Ge2H12Ga2N2 (P21/c) / r²SCAN+rVV10 / E_f -0.1 eV per atom
RbAl3Sb2Te2 (I-4m2) / r²SCAN+rVV10 / E_f -0.6 eV per atom